Computed values

Formula; Symmetry; Functional; Result
AgBr; P-3m1; vdW-DF-cx; cell volume V (Z = 2) 107.7 Å³
CaGa2As2O7; R32; MACE-MPA-0 (machine-learned potential); "unit cell volume (hexagonal axes) 577.7 Å³; number of formula units Z 3"
NaLiMg2F6; Amm2; optB88-vdW; "cell volume V 215.5 Å³; number of formula units Z 2"
ZrNb2C2; Immm; r²SCAN; "conventional cell volume 141.6 Å³; number of atoms in the cell 10"